Computed values

compound  space group  system  theory  result
Sc₂V₃O₈  P1̄  (001) facet, top layer Sc, then 2 O  r2SCAN+U  displacement of surface scandium atoms away from the middle of the slab -0.49 angstrom
Sr₂MnTeO₆  I4/m  (101) facet, top layer half a layer of Mn, then O  r2SCAN+U  displacement of surface manganese atoms away from the middle of the slab -0.45 angstrom
Ba2Pd3AgIn4  P-4m2  (112) surface, ending in PdIn over Ba2PdAgIn2  r²SCAN  displacement of surface indium atoms away from the middle of the slab -0.06 angstrom; displacement of surface palladium atoms away from the middle of the slab -0.61 angstrom
Sb8Se3S9  P-1  (011) surface, ending in 2 S over Se  r2SCAN+rVV10  displacement of surface sulfur atoms away from the middle of the slab -0.10 angstrom
La₂Te  I4/mmm  (001) facet, top layer La, then Te  r2SCAN+rVV10  displacement of surface lanthanum atoms away from the middle of the slab -0.33 angstrom
C49 titanium digermanide  -  (001) facet, top layer TiGe₂, then TiGe₂  r²SCAN  displacement of surface titanium atoms away from the middle of the slab -0.19 angstrom; displacement of surface germanium atoms away from the middle of the slab 0.10 angstrom
Y₅Mg₁₃Cu₅  Cmcm  (001) facet, top layer half a layer of Mg, then Mg and Mg  r²SCAN  displacement of surface magnesium atoms away from the middle of the slab -0.23 angstrom
Hf6CN2  P-31m  (10-11) surface, ending in Hf over N, Hf, Hf and C  r²SCAN  displacement of surface hafnium atoms away from the middle of the slab -0.19 angstrom